First-principles data

formula; symmetry; theory; result
rock-salt SnSb; Fm-3m; TM; "unit cell volume 221.7 Å³; number of formula units Z 4"
Cs3CdCl5; I4/mcm; GGA-PBEsol; "unit cell volume 1248 Å³; number of atoms in the cell 36"
Ta3HfC2; C2/m; PET-OMAD-S (machine-learned potential); unit cell volume (24 atoms) 338.2 Å³
Pt9Y2La; R-3m; r²SCAN; "unit cell volume (hexagonal axes, 36 atoms) 670.3 Å³; volume per atom 18.62 Å³"